Simulation summary

We ran r2SCAN on aluminum nitride in P63/mmc, No. 194 and found that its wavenumber of the lowest-lying optical phonon at the Brillouin zone centre (negative if imaginary) is 197.9 1/cm.

When Bi2GeS in I-42d is calculated with r2SCAN, the wavenumber of the lowest-lying optical phonon at the Brillouin zone centre (negative if imaginary) is -93.77 1/cm.

When MgVI4 in R-3m, No. 166 (+1.2% uniaxial strain along [11-20]) is calculated with PET-OMat-S+D3(BJ) (machine-learned potential), the wavenumber of the lowest-lying optical phonon at the Brillouin zone centre (negative if imaginary) is 14.35 1/cm.

When ordered Mg0.2Cd0.8O in I4/m, No. 87 (+2% biaxial strain in the (100) plane, other dimensions held) is calculated with HSE06, the wavenumber of the lowest-lying optical phonon at the Brillouin zone centre (negative if imaginary) is -98.46 1/cm.

When W3VSe4Te4 in Pmm2, No. 25 is calculated with rVV10, the wavenumber of the lowest-lying optical phonon at the Brillouin zone centre (negative if imaginary) is 19.68 1/cm.

When Cs2AgBr in P4/mmm is calculated with SevenNet-l3i5 (machine-learned potential), the wavenumber of the lowest-lying optical phonon at the Brillouin zone centre (negative if imaginary) is 28.47 1/cm.

When Sr2Mg2HfScAu4 in C222, No. 21 (on the lattice of Sr2Mg2HfScPt4) is calculated with PBEsol, the wavenumber of the lowest-lying optical phonon at the Brillouin zone centre (negative if imaginary) is 51.30 1/cm.

When BaSrZnP2 in Cmc21 is calculated with HSE06, the wavenumber of the lowest-lying optical phonon at the Brillouin zone centre (negative if imaginary) is 64.12 1/cm.